First-principles data

Crystal	Symmetry	Theory	Result
tetragonal Ag<sub>2</sub>Cu<sub>3</sub>Zn	P4/mmm	DFT (r2SCAN)	conventional cell volume 82.51 Å³; number of atoms in the cell 6
marcasite-type osmium diantimonide	-	B3LYP	conventional cell volume 134.7 Å³; number of atoms in the cell 6; volume per atom 22.45 Å³
TiMo4Al3	I4/mmm	DFT (r2SCAN)	conventional cell volume 246.3 Å³; number of formula units Z 2
cubic Li<sub>2</sub>Cu<sub>6</sub>ZrTiTe<sub>8</sub>	F-43m	DFT (PBEsol)	conventional cell volume 1780 Å³; number of formula units Z 4
monoclinic Hf<sub>3</sub>GeO<sub>8</sub>	C2/m	DFT (LDA)	conventional cell volume (Z = 2) 273.6 Å³
wurtzite zinc monosulfide	P6<sub>3</sub>mc	vdW-DF-cx	conventional cell volume 79.85 Å³; number of atoms in the cell 4; volume per atom 19.96 Å³
tetragonal BaSc<sub>2</sub>Y	P4/mmm	hybrid DFT (HSE06)	conventional cell volume (4 atoms) 139.9 Å³; volume per atom 34.98 Å³
monoclinic WTiV<sub>2</sub>Se<sub>8</sub>	C2/m	DFT (PBE)	conventional cell volume (24 atoms) 488.9 Å³; volume per atom 20.37 Å³
Sr3In(BO3)3	R-3	DFT (r2SCAN)	conventional cell volume (hexagonal axes) 1183 Å³; number of atoms in the cell 96
orthorhombic thallous triiodide	Pnma	PET-OMAD-S (machine-learned potential)	conventional cell volume (16 atoms) 605.8 Å³
rhombohedral YBiO<sub>3</sub>	R3c	DFT (LDA)	conventional cell volume (hexagonal axes, Z = 6) 450.6 Å³
rhombohedral Ga<sub>2</sub>NP	R3m	DFT (PBE)	conventional cell volume (hexagonal axes, 12 atoms) 194.0 Å³